## tungsten sulfide WS2 [P-6m2], (0001) facet, S-terminated, with W, S, S, W, S and S beneath
r²SCAN+rVV10 results
cleavage energy per unit area: 16.2 meV/Å²
isotropic surface stress f (tensile positive): 0.0 N/m